Computed values

SCAN+rVV10 run on KLaO₂ (P6₃/mmc), neutral O vacancy, 32-atom cell, from the pure elements (remark: doubtful: it includes the strain energy of another functional's geometry) finished: defect formation energy = 7.02 eV
r2SCAN run on HfFe₄Al (F4̄3m), neutral Hf vacancy, 24-atom cell, from the pure elements (remark: doubtful) finished: defect formation energy = 3.97 eV